Simulation summary

Q: What does r2SCAN give for InAl5AsSb5 [P3m1]?
A: The unit-cell volume is 351.2 Å³, the number of formula units Z is 1 and the volume per atom is 29.27 Å³.

Q: What does PBE give for RuO2 [P42/mnm]?
A: The unit-cell volume is 64.54 Å³ and the number of atoms in the cell is 6.